Calculated properties

| formula | space group | functional | remark | result |
|---|---|---|---|---|
| MnNiRhIn | F-43m, no. 216 | r2SCAN | - | unit cell volume 234.2 Å³; number of atoms in the cell 16 |
| SbI3Cl6 | C2 | r2SCAN+D4 | - | conventional cell volume (Z = 2) 712.6 Å³ |
| Sn3Sb2Se6 | P-31m, no. 162 | PBEsol | - | cell volume V (Z = 1) 306.9 Å³ |
| α-Sn | Fd-3m, no. 227 | revPBE+D3 | - | unit cell volume (8 atoms) 281.4 Å³ |
| rock salt GaN | - | MACE-MPA-0 (machine-learned potential) | - | unit cell volume (8 atoms) 77.55 Å³; volume per atom 9.694 Å³ |
| Ta3NbS8 | Imm2 | LDA | - | conventional cell volume 420.9 Å³; number of formula units Z 2 |
| SnSi5Ge6 | P-4m2, no. 115 | PBE | - | unit cell volume (12 atoms) 278.8 Å³; volume per atom 23.23 Å³ |
| RbNa2AuO2 | Pnnm, no. 58 | r2SCAN | - | unit-cell volume (Z = 2) 225.4 Å³; volume per atom 18.78 Å³ |
| La2AgCu3 | Pmm2, no. 25 | r2SCAN | - | conventional cell volume 130.5 Å³; number of formula units Z 1 |
| Ba2NbSbO6 | R3, no. 146 | r2SCAN | - | volume of the unit cell (hexagonal axes) 492.6 Å³; number of formula units Z 3 |
| Au2SO3 | P2_1/c, no. 14 | SevenNet-0 (machine-learned potential) | doubtful: it relaxed to a cell whose proportions differ from the given one's by over 8% | volume of the conventional unit cell 472.6 Å³; number of formula units Z 4 |
| V2O3 | Ia-3, no. 206 | r2SCAN | - | unit cell volume (80 atoms) 818.4 Å³; volume per atom 10.23 Å³ |
| Mg2Hg2SeTe3 | Pm, no. 6 | BLYP+D3 | - | conventional cell volume 265.7 Å³; number of atoms in the cell 8 |
| CaCS3 | R-3c | PBEsol | - | unit-cell volume (hexagonal axes) 666.0 Å³; number of atoms in the cell 30 |
| NiAgGaAl | F-43m, no. 216 | r2SCAN+rVV10 | - | cell volume (Z = 4) 220.9 Å³; volume per atom 13.81 Å³ |
| NaPb2GaI6 | R3, no. 146 | r2SCAN+rVV10 | - | cell volume V (hexagonal axes, Z = 3) 1220 Å³ |